Simulation summary

Calculations on Tl3Ge2Cl7 (space group I4/mmm) with r2SCAN+rVV10 yield a shortest Ge–Cl distance of 2.57 Å and a shortest Tl–Cl distance of 3.04 Å.
Calculations on ScZnSn2 (space group P4/mmm) with r2SCAN meta-GGA yield a shortest Sc–Sn distance of 3.07 Å and a shortest Zn–Sn distance of 3.07 Å.
With r2SCAN+rVV10, we obtain for C6H16Ag2Cl4N2 (space group P2_1/c) a shortest N–H distance of 1.04 Å, a shortest C–H distance of 1.09 Å, a shortest H–Cl distance of 2.18 Å and a shortest Ag–Cl distance of 2.55 Å.
Calculations on CaIn3Sn2 (space group Cmmm) with r2SCAN meta-GGA yield a shortest In–Sn distance of 3.22 Å and a shortest Ca–In distance of 3.33 Å.